Simulation summary

| compound | space group | method | result | observed |
|---|---|---|---|---|
| RhSiTe | P21/c | r²SCAN | m$_{e}$* at 9° from [10$\bar{1}$] 0.39 mₑ; m$_{e}$* at 9° from [101] 0.56 mₑ; effective mass of electrons along the crystallographic b axis 0.59 mₑ | - |
| lutetium copper oxide (Lu$_{3}$CuO$_{6}$) | P$\bar{1}$ | r²SCAN | electron effective mass at 12° from the b axis 0.98 mₑ; m$_{e}$* (14° from [001]) 2.3 mₑ; conduction-band effective mass 10° off the bc-plane normal 7.5 mₑ | - |
| niobium trisulphide-I | P$\bar{1}$ | r²SCAN+rVV10 | m$_{e}$* (⊥ bc) 0.31 mₑ; effective mass of electrons along the crystallographic b axis 0.70 mₑ; electron effective mass along the c axis 3.8 mₑ | - |
| calcium magnesium oxide (Ca$_{2}$MgO$_{3}$) | Immm | r²SCAN | effective electron mass in the a direction 0.44 mₑ; electron effective mass along the c axis 0.60 mₑ; effective mass of electrons along the crystallographic b axis 1.5 mₑ | - |
| Tl2Cr2O7 | P-1 | r²SCAN | conduction-band effective mass 13° off the bc-plane normal 2.1 mₑ; m$_{e}$* at 13° from [011] 7.4 mₑ; m$_{e}$* at 15° from [01$\bar{1}$] 8.5 mₑ | - |
| C$_{22}$H$_{20}$Br$_{2}$N$_{4}$O$_{6}$S$_{2}$ | P$\bar{1}$ | r²SCAN+rVV10 | m$_{e}$* (15° from [001]) 4.3 mₑ; m$_{e}$* at 22° from [1$\bar{1}$0] 29 mₑ | - |
| NiTi$_{3}$Sb$_{2}$(PO$_{4}$)$_{6}$ | R3 | r²SCAN+U | electron effective mass along the c axis 40 mₑ | - |
| CaInF5 | C2/c | r²SCAN | electron effective mass along the c axis 0.63 mₑ; effective mass of electrons along the crystallographic b axis 0.67 mₑ; m$_{e}$* (⊥ bc) 0.68 mₑ | - |
| Rb$_{5}$SiAs$_{3}$ | Pnma | r²SCAN+rVV10 | effective electron mass in the a direction 0.80 mₑ; effective mass of electrons along the crystallographic b axis 0.95 mₑ; electron effective mass along the c axis 1.5 mₑ | - |
| C3H4N6O4 | Pna21 | r²SCAN+rVV10 | electron effective mass along the c axis 3.2 mₑ; effective electron mass in the a direction 28 mₑ | - |
| potassium thallium cadmium fluoride (K$_{2}$TlCd$_{2}$F$_{7}$) | I4/mmm | r²SCAN | conduction-band effective mass parallel to the ab plane 0.68 mₑ; electron effective mass along the c axis 0.67 mₑ | - |
| TlPbI$_{2}$Br | Cmcm | r²SCAN+rVV10 | effective electron mass in the a direction 0.25 mₑ; effective mass of electrons along the crystallographic b axis 0.47 mₑ; electron effective mass along the c axis 0.79 mₑ | - |
| C$_{3}$H$_{10}$N$_{10}$O$_{2}$ | P$\bar{1}$ | r²SCAN+rVV10 | m$_{e}$* at 3° from the (010) plane normal 12 mₑ; electron mass 3° off the a-axis 26 mₑ | - |
| C$_{16}$H$_{12}$F$_{4}$N$_{2}$ | P2$_{1}$/c | r²SCAN+rVV10 | m$_{e}$* (12° from [001]) 1.1 mₑ; conduction-band effective mass 12° off the bc-plane normal 5.9 mₑ | - |
| rubidium scandium neptunium sulfide (Rb$_{2}$Sc$_{2}$NpS$_{6}$) | C2/m | r²SCAN+rVV10 | effective electron mass in the a direction 2.5 mₑ; effective mass of electrons along the crystallographic b axis 3.6 mₑ | - |
| KLiMoO4·H2O | Pbca | r²SCAN | effective mass of electrons along the crystallographic b axis 11 mₑ; electron effective mass along the c axis 15 mₑ; effective electron mass in the a direction 24 mₑ | - |
| Al$_{5}$Sb$_{3}$Se$_{3}$ | Pmm2 | r²SCAN+rVV10 | effective electron mass in the a direction 0.18 mₑ; electron effective mass along the c axis 0.36 mₑ; effective mass of electrons along the crystallographic b axis 0.49 mₑ | - |
| C$_{10}$H$_{24}$Br$_{2}$GeP$_{2}$ | C2/c | r²SCAN+rVV10 | m$_{e}$* at 2° from [10$\bar{1}$] 3.3 mₑ; effective mass of electrons along the crystallographic b axis 4.6 mₑ; m$_{e}$* at 11° from [101] 4.7 mₑ | - |
| Cs2Pb(NO3)2Cl2 | I41/amd | r²SCAN | conduction-band effective mass parallel to the ab plane 2.3 mₑ | - |
| α-elemental sulfur | - | r²SCAN+rVV10 | effective mass of electrons along the crystallographic b axis 0.89 mₑ; electron effective mass along the c axis 2.0 mₑ; effective electron mass in the a direction 2.5 mₑ | - |
| yttrium gold oxide (YAuO$_{3}$) | Pbcm | r²SCAN | electron effective mass along the c axis 1.0 mₑ; effective mass of electrons along the crystallographic b axis 5.0 mₑ; effective electron mass in the a direction 9.7 mₑ | - |
| strontium thorium zirconium nitride (Sr$_{2}$ThZrN$_{4}$) | P2/m | r²SCAN | electron mass 6° off the a-axis 0.30 mₑ; electron m* at 6° relative to the a–b plane normal 0.38 mₑ; effective mass of electrons along the crystallographic b axis 0.44 mₑ | - |
| rubidium sodium manganese sulfide (RbNa$_{2}$MnS$_{4}$) | I$\bar{4}$2m | r²SCAN+rVV10 | conduction-band effective mass parallel to the ab plane 2.2 mₑ; electron effective mass along the c axis 4.6 mₑ | - |
| rubidium tungsten chloride (RbWCl$_{6}$) | C2/c | r²SCAN+U+rVV10 | effective electron mass in the a direction 2.0 mₑ; effective mass of electrons along the crystallographic b axis 4.8 mₑ | - |
| potassium zinc tin fluoride (K$_{2}$ZnSnF$_{6}$) | R$\bar{3}$ | r²SCAN | conduction-band effective mass parallel to the ab plane 0.79 mₑ; electron effective mass along the c axis 1.5 mₑ | - |
| barium strontium rhodium oxide (BaSr$_{2}$RhO$_{6}$) | P2$_{1}$/c | r²SCAN | effective mass of electrons along the crystallographic b axis 3.9 mₑ; electron effective mass along the c axis 5.6 mₑ | - |
| Rb$_{2}$TaBr$_{5}$Cl | I4mm | r²SCAN+rVV10 | conduction-band effective mass parallel to the ab plane 1.9 mₑ; electron effective mass along the c axis 1.1 mₑ | - |
| cesium plutonium chloride (CsPuCl$_{5}$) | C2/c | r²SCAN+rVV10 | electron effective mass along the c axis 8.1 mₑ | - |
| moly disulfide | P6$_{3}$/mmc | r²SCAN+rVV10 | conduction-band effective mass parallel to the ab plane 0.50 mₑ; electron effective mass along the c axis 7.9 mₑ | MoS2 (P63/mmc): electron mass 0.85 m_e (approximate, electron-doped surface layer, density of order 1e13 cm-2, ARPES) |
| manganese platinum selenide (Mn$_{2}$PtSe$_{6}$) | C2/m | r²SCAN+rVV10 | effective mass of electrons along the crystallographic b axis 0.50 mₑ; electron mass 4° off the a-axis 1.5 mₑ; electron m* at 4° relative to the a–b plane normal 8.7 mₑ | - |
| C$_{17}$H$_{17}$NO$_{3}$ | P2$_{1}$/m | r²SCAN+rVV10 | electron mass 4° off the a-axis 4.9 mₑ; effective mass of electrons along the crystallographic b axis 12 mₑ; electron m* at 4° relative to the a–b plane normal 43 mₑ | - |
| Mg$_{2}$TeS | R3m | r²SCAN+rVV10 | conduction-band effective mass parallel to the ab plane 0.29 mₑ; electron effective mass along the c axis 0.24 mₑ | - |